Simulation summary

Q: What does r2SCAN give for the Ca-Ni-Ag compound Ca2NiAg in #38?
A: The real part of the dielectric function at 633 nm is -7.4 and the imaginary part of the dielectric function at 633 nm is 16.